Calculated properties

With LDA, we obtain for HgLiP in No. 216 an E$_{f}$ of -0.37 eV per atom. With r2SCAN, we obtain for ZnNaKO$_{2}$ in No. 15 an E$_{f}$ of -1.52 eV per atom. Calculations on Cs$_{2}$Si$_{2}$S$_{5}$ in No. 121 with PBE yield an E$_{f}$ of -1.02 eV per atom. Calculations on TeO$_{2}$ (tellurium dioxide) in No. 29 with HSE06 yield an E$_{f}$ of -0.91 eV per atom. As measured, TeO2 (P41212) has a formation enthalpy of -77.3 kcal/mol, or -1.12 eV/atom (298 K). With r2SCAN, we obtain for CuLi$_{3}$SiS$_{4}$ in No. 62 an E$_{f}$ of -1.10 eV per atom. Calculations on BaCo4O8 in R-3 with r2SCAN+U yield an E$_{f}$ of -1.34 eV per atom. Calculations on Ba3ONBr in P3m1 with r2SCAN+rVV10 yield an E$_{f}$ of -1.91 eV per atom. Calculations on RbCoCl4 in I41/a with r2SCAN+U yield an E$_{f}$ of -1.26 eV per atom. With r2SCAN, we obtain for KBiC$_{2}$O$_{6}$ in No. 148 an E$_{f}$ of -1.59 eV per atom. Calculations on MgCs$_{2}$Ge$_{4}$ in No. 70 with r2SCAN yield an E$_{f}$ of -0.19 eV per atom. With r2SCAN, we obtain for Al$_{2}$LaAs$_{2}$ in No. 164 an E$_{f}$ of -0.65 eV per atom. With r2SCAN, we obtain for CsHfO(BO3) in P-62m an E$_{f}$ of -2.98 eV per atom.